DFT results

When Au$_{2}$CdPbS$_{3}$Te [Cm, No. 8] is calculated with DFT (PBEsol), the unit-cell volume (16 atoms) is 423.4 Å³ and the volume per atom is 26.46 Å³. We ran r2SCAN meta-GGA on CaY$_{5}$In$_{4}$ [P4/mmm, No. 123] and found that its cell volume (10 atoms) is 287.7 Å³. When Cs$_{2}$Sr$_{2}$STe$_{2}$ [C2/m, No. 12] is calculated with DFT (PBEsol), the volume of the conventional unit cell is 623.4 Å³ and the number of atoms in the cell is 14. We ran r2SCAN meta-GGA on AgAl$_{7}$W$_{12}$O$_{48}$ [P1, No. 1] and found that its volume of the conventional unit cell (Z = 1) is 1049 Å³ and its volume per atom is 15.42 Å³. When RbClO$_{4}$ [Pnna, No. 52] is calculated with r2SCAN meta-GGA, the unit cell volume (Z = 4) is 430.3 Å³. We ran DFT (PBE) on RhPd$_{8}$Al [Cmmm, No. 65] and found that its volume of the conventional unit cell (Z = 2) is 300.2 Å³. When NiIr$_{2}$O$_{5}$ [C2/m, No. 12] is calculated with r²SCAN+U, the unit-cell volume is 1664 Å³, the number of formula units Z is 20 and the volume per atom is 10.40 Å³. When PtAl$_{2}$Se$_{4}$ [P$\bar{3}$m1, No. 164] is calculated with rev-vdW-DF2, the cell volume (Z = 1) is 167.6 Å³. When NpMn$_{2}$Ge$_{2}$ [I4/mmm, No. 139] is calculated with HSE12s (remark: not the ground state; doubtful), the volume of the unit cell is 202.0 Å³, the number of formula units Z is 2 and the volume per atom is 20.20 Å³. When TaP [I41md] is calculated with PET-OMAD-S (machine-learned potential), the volume of the unit cell is 123.6 Å³ and the number of atoms in the cell is 8. We ran N12 on AgPtAs [F-43m] and found that its cell volume V (Z = 4) is 225.9 Å³. When Sc$_{4}$Pd$_{7}$Ga$_{6}$ [Im$\bar{3}$m, No. 229] is calculated with r2SCAN meta-GGA, the conventional cell volume (34 atoms) is 560.7 Å³. When Mg3SSeTe [Imm2] is calculated with r2SCAN meta-GGA, the cell volume (12 atoms) is 327.0 Å³. We ran PET-OMat-S (machine-learned potential) on MnRu$_{3}$ [Pmmn, No. 59] and found that its volume of the conventional unit cell is 105.0 Å³, its number of formula units Z is 2 and its volume per atom is 13.13 Å³. We ran DFT (PBE) on TaOCl2 [C2/m] and found that its cell volume is 384.6 Å³, its number of formula units Z is 4 and its volume per atom is 24.04 Å³. We ran r2SCAN meta-GGA on CaMgO2 [R-3m] and found that its unit cell volume (hexagonal axes) is 137.8 Å³, its number of formula units Z is 3 and its volume per atom is 11.48 Å³. When Cd2Zn2PbGeO8 [Pmm2] is calculated with PET-OMAD-S (machine-learned potential), the cell volume is 176.5 Å³ and the number of atoms in the cell is 14. We ran r2SCAN meta-GGA on Zr$_{2}$TiSi [P4$_{2}$/n, No. 86] and found that its unit cell volume (32 atoms) is 624.6 Å³. When CoPtSi [P4/nmm] is calculated with SevenNet-l3i5 (machine-learned potential), the unit cell volume is 77.17 Å³, the number of atoms in the cell is 6 and the volume per atom is 12.86 Å³. We ran r²SCAN+D3(BJ) on C$_{6}$FI$_{2}$N$_{3}$O$_{6}$ [C2, No. 5] and found that its unit cell volume is 583.5 Å³, its number of atoms in the cell is 36 and its volume per atom is 16.21 Å³. We ran r²SCAN+rVV10 on CaZr$_{3}$N$_{4}$ [I4/mmm, No. 139] and found that its cell volume (Z = 2) is 197.4 Å³. We ran rev-vdW-DF2 on Sr$_{2}$SnI$_{6}$ [R$\bar{3}$m, No. 166] and found that its unit cell volume (hexagonal axes, 27 atoms) is 1180 Å³ and its volume per atom is 43.69 Å³. When CaB$_{6}$ [Pm$\bar{3}$m, No. 221] is calculated with DFT (PBEsol), the unit cell volume (7 atoms) is 70.43 Å³. When FeF2 [Pbcn] is calculated with DFT (PBE), the conventional cell volume (Z = 4) is 144.4 Å³. We ran DFT (PBE) on GdSc$_{3}$O$_{6}$ [Cm, No. 8] and found that its volume of the unit cell (Z = 2) is 287.7 Å³. When Ba$_{2}$OHI [P1, No. 1] is calculated with r2SCAN meta-GGA, the unit-cell volume (10 atoms) is 294.8 Å³. When La$_{2}$SbTe [R$\bar{3}$m, No. 166] is calculated with r2SCAN meta-GGA, the cell volume (hexagonal axes) is 418.0 Å³, the number of atoms in the cell is 12 and the volume per atom is 34.83 Å³. We ran r2SCAN meta-GGA on Ca$_{5}$Cu [Pmma, No. 51] and found that its unit-cell volume is 434.0 Å³ and its number of atoms in the cell is 12. When SrNbVO6 [P21/c] is calculated with r2SCAN meta-GGA, the unit cell volume is 515.2 Å³, the number of atoms in the cell is 36 and the volume per atom is 14.31 Å³. We ran DFT (PBEsol) on Y2Zn2Al4SiGe [Amm2] and found that its unit-cell volume is 359.1 Å³ and its number of formula units Z is 2. When KBiSe$_{2}$ [P6$_{3}$/mmc, No. 194] is calculated with r²SCAN+rVV10, the conventional cell volume is 240.4 Å³ and the number of atoms in the cell is 8. When BaCoSe$_{2}$ [P4/nmm, No. 129] is calculated with r2SCAN meta-GGA, the unit-cell volume is 204.2 Å³, the number of atoms in the cell is 8 and the volume per atom is 25.53 Å³.